a-Zn0.69W0.19Sn0.12O1.5; r2SCAN+rVV10 (remark: a learned potential made the glass); average Born effective charge of O -2.02 e; average Born effective charge of Sn 4.01 e; average Born effective charge of W 5.30 e; average Born effective charge of Zn 2.24 e
amorphous Si50B22Mg18Al10 oxide; r2SCAN+rVV10 (remark: a learned potential made the glass); average Born effective charge of Al 2.75 e; average Born effective charge of B 2.16 e; average Born effective charge of Mg 2.04 e; average Born effective charge of O -1.63 e; average Born effective charge of Si 3.16 e
a-Se0.46Ge0.34Te0.2; r2SCAN+rVV10 (remark: a learned potential made the glass); average Born effective charge of Ge 2.26 e; average Born effective charge of Se -1.42 e; average Born effective charge of Te -0.60 e
amorphous Sn64Ga27Zn9 oxide; r2SCAN+rVV10 (remark: a learned potential made the glass); average Born effective charge of Ga 3.09 e; average Born effective charge of O -2.05 e; average Born effective charge of Sn 4.08 e; average Born effective charge of Zn 2.24 e
a-Si0.55La0.3Ti0.1B0.05O1.82; r2SCAN+rVV10 (remark: a learned potential made the glass); average Born effective charge of B 2.27 e; average Born effective charge of La 4.02 e; average Born effective charge of O -1.95 e; average Born effective charge of Si 3.33 e; average Born effective charge of Ti 3.99 e
amorphous silicon zirconium boron oxynitride (Si0.77Zr0.15B0.08O0.692N0.845); r2SCAN+rVV10 (remark: a learned potential made the glass); average Born effective charge of B 2.10 e; average Born effective charge of N -2.36 e; average Born effective charge of O -2.00 e; average Born effective charge of Si 3.29 e; average Born effective charge of Zr 4.45 e
a-Si0.63B0.22Zn0.15O1.74; r2SCAN+rVV10 (remark: a learned potential made the glass); average Born effective charge of B 2.22 e; average Born effective charge of O -1.62 e; average Born effective charge of Si 3.23 e; average Born effective charge of Zn 1.95 e
amorphous Hf77Ti12Si11 oxide; r2SCAN+rVV10 (remark: a learned potential made the glass); average Born effective charge of Hf 5.02 e; average Born effective charge of O -2.40 e; average Born effective charge of Si 3.62 e; average Born effective charge of Ti 4.56 e